First-principles data

| Crystal | Symmetry | Functional | Result |
|---|---|---|---|
| intermetallic Mg8AuAl2 | Immm | DFT (r2SCAN) | electrons per atom (filled shells, Au 5d) 9.8; band centre from the Fermi level (filled shells, Au 5d) -5.33 eV; electrons per atom (filled shells, Al 3p) 3.8; band centre from the Fermi level (filled shells, Al 3p) -2.48 eV |
| ScMoGa | Imma | DFT (r2SCAN) | electrons per atom (filled shells, Ga 4p) 2.4; band centre from the Fermi level (filled shells, Ga 4p) -3.01 eV |